First-principles data

Crystal  Space group  Case  Functional  Remark  WF [eV]  lab value
rhombohedral ZnSnSbAs (10-11)  R3m  outermost layer half a layer of Zn, subsurface As  r2SCAN+rVV10  -  4.93  -
rhombohedral Fe8Ga (10-10)  R-3  -  r²SCAN  -  4.77  -
triclinic CsC8Te (001)  P-1  -  r2SCAN+rVV10  -  3.78  -
Mn3Ni2Zn  P-3m1  (10-12) surface  r²SCAN  -  4.50  -
rhombohedral V2PdC (10-11)  R-3m  outermost layer half a layer of Pd, subsurface V  r²SCAN  -  4.01  -
orthorhombic UPb2 (100)  Cmmm  6.7 Å thick  PBEsol  -  3.82  -
hexagonal EuAuSb (10-10)  P63/mmc  outermost layer half a layer of Eu, subsurface AuSb  r2SCAN+rVV10  -  2.15  -
tetragonal Fe3B2 (110)  P4/mbm  outermost layer Fe, subsurface 2 Fe  r²SCAN  -  4.62  -
orthorhombic ScTi2N3 (001)  Immm  outermost layer half a layer of ScN, subsurface TiN  r²SCAN  -  1.92  -
Ta5Ga2N  I4/mmm  (118) surface  r²SCAN  -  3.95  -
tetragonal ScNiC2 (111)  P4/nmm  outermost layer C, subsurface ScC  r²SCAN  -  3.76  -
orthorhombic MnCoAs (101)  Pnma  -  r²SCAN  -  4.17  -
tetragonal Rh4CuAl5 (101)  P4/mmm  11.6 Å thick  r2SCAN+SOC  -  3.92  -
orthorhombic NdZrIr (001)  Pnma  -  r²SCAN  -  2.78  -
cubic V2MoFe (100)  Fm-3m  outermost layer 2 V, subsurface MoFe  r²SCAN  -  3.55  -
Ti5TaC6  C2/m  (010) surface, ending in Ti2C2 over TiTaC2  r²SCAN  -  3.83  -
hexagonal ScAuGe (0001)  P63mc  outermost layer half a layer of Sc, subsurface Au  r²SCAN  -  2.50  -
vasilite (Pd16S7)  -  (100) facet, outermost layer half a layer of Pd, subsurface 2 Pd and 2 S  r²SCAN  -  4.74  -
rhombohedral Ca3ScAl8 (10-11)  R3m  outermost layer half a layer of Al, subsurface Ca, 3 Al and Sc  r²SCAN  -  3.46  -
V5GeSi2  Fmmm  (001) surface  r²SCAN  -  4.46  -
HfSn2  P6222  (0001) surface  r²SCAN  -  4.01  -
triclinic PbPt2O4 (001)  P-1  outermost layer half a layer of Pt, subsurface Pb  r²SCAN  -  4.72  -
Bi2Sb2Ga2Te9  -  Ge substituting for Sb in a sheet, 1 in 4  LDA  -  5.05  -
orthorhombic TiPd5In4 (151)  Cmmm  -  r²SCAN  -  4.45  -
TaSSe  -  nanosheet  PBEsol  doubtful  5.74  -
orthorhombic Sc2Nb3Si4 (001)  Pnma  outermost layer Sc2Nb2, subsurface Si  r²SCAN  -  3.37  -
tetragonal SrAu3Ga4 (001)  P4/mmm  outermost layer Au, subsurface 2 Ga, Au and 2 Ga  r²SCAN  -  4.41  -
tetragonal BaNb5O8 (100)  P4/m  outermost layer half a layer of Ba, subsurface O  r²SCAN  -  2.21  -
NiAs-type MoN  P63/mmc  (0001) surface, ending in Mo over N  r²SCAN  -  4.82  MoN (phase not stated): work function 5.33 eV (capacitor top electrode material)
MoNi5Cu2  I4/mmm  (116) surface, no spin  r²SCAN  -  4.80  -
monoclinic IrPt3Si4 (001)  Pm  outermost layer Si, subsurface Pt, Pt, Si, Si and Pt  r²SCAN  -  4.96  -
tetragonal Sr2InGa7 (112)  P-4m2  outermost layer 2 Ga, subsurface Sr2InGa3  r²SCAN  -  3.82  -